| Crystal | Symmetry | System | Method | Remark | Result |
|---|---|---|---|---|---|
| CoFe3V2(PO4)6 | P1 | - | r²SCAN+U | - | elastic constant (C44) 52.9 GPa; elastic constant (C55) 43.3 GPa; elastic constant (C66) 52.9 GPa; elastic constant (C14) 9.6 GPa; elastic constant (C15) -5.0 GPa; elastic constant (C16) 6.7 GPa |
| Cu2CdGeSe4 | Pc, #7 | - | r2SCAN meta-GGA | - | electrons per atom (filled shells, Cu 3d) 9.8; band centre from the valence band top (filled shells, Cu 3d) -1.93 eV; electrons per atom (filled shells, Cd 4d) 10; band centre from the valence band top (filled shells, Cd 4d) -9.01 eV; electrons per atom (filled shells, Ge 4s) 1.4; band centre from the valence band top (filled shells, Ge 4s) -10.14 eV |
| TlAg2HgF8 | F222, #22 | - | r2SCAN meta-GGA | - | electron mass (along c) 5.3 m_e; electron mass (along a) 9.2 m_e |
| ordered ScGa0.5Al0.5 | Fm-3m, #225 | - | HSE06 hybrid DFT | doubtful | mean Fermi velocity 3.868 10⁵ m/s |
| Tl4CaPu3O12 | Im-3m, #229 | - | r²SCAN shifted to the HSE06 gap | - | direct absorption at 589 nm 8.7 per μm; efficiency of an ideal solar cell 0.5 μm thick by direct absorption 19.7 % |
| NaSrSb | F-43m | - | r²SCANh | - | theoretical band gap 2.43 eV |
| PbO2 | C2/m, #12 | - | r2SCAN meta-GGA | - | theoretical least direct gap with spin-orbit coupling 0.18 eV |
| CuScS2 | P3m1, #156 | substitutional vanadium on the scandium site | r²SCAN with HSE06 band edges | - | zero phonon line (electron capture at charge 0) 1.02 eV; relaxation energy (electron capture at charge 0) 0.19 eV; mean phonon energy (electron capture at charge 0) 35 meV; lower bound on the Huang Rhys factor (electron capture at charge 0) 5.5; classical barrier to nonradiative capture (electron capture at charge 0) 0.89 eV; emission peak if radiative (electron capture at charge 0) 0.83 eV |
| SrPb2O2Te | P21/m, #11 | - | HSE06 hybrid DFT | - | theoretical band gap 1.89 eV |
| MgGa4O7 | C2/c | - | r2SCAN meta-GGA | - | elastic constant (C44) 64.9 GPa; elastic constant (C55) 59.4 GPa; elastic constant (C66) 25.4 GPa; elastic constant (C15) 4.7 GPa; elastic constant (C25) 4.5 GPa; elastic constant (C35) -19.9 GPa |
| Ca2MgCrN4 | Pmn21, #31 | - | r2SCAN meta-GGA | - | electron mass (along a) 2.2 m_e; electron mass (along c) 4.9 m_e; electron mass (along b) 6.7 m_e |
| BaSrLuAsO6 | F-43m, #216 | - | DSH | - | theoretical band gap 6.71 eV |
| Ba2SrGe2 | C2/c | - | r2SCAN meta-GGA | - | interband ε2 (0.5 eV) 8.0; interband ε2 (0.75 eV) 10; interband ε2 (1 eV) 9.7; interband ε2 (1.25 eV) 10; interband ε2 (1.5 eV) 9.3; interband ε2 (2 eV) 12 |
| CsTaB2O6 | Pmn21 | (110) surface, ending in O (out of BO2) over BO (out of BO2) and 2 O, from the bulk band edges | r2SCAN meta-GGA | - | surface electron affinity 2.07 eV |
| TlNpBr6 | R-3, #148 | - | r²SCAN+rVV10 shifted to the HSE06 gap | - | theoretical onset above band gap 0.27 eV; onset of direct absorption at 10 per μm 2.21 eV; direct absorption at 589 nm 7.6 per μm; efficiency of an ideal solar cell 0.5 μm thick by direct absorption 24.8 % |
| Y2RuFe3(10-10) | P63/mmc, #194 | film 8.7 angstroms in thickness | HSE06 hybrid DFT | doubtful | work function 2.78 eV |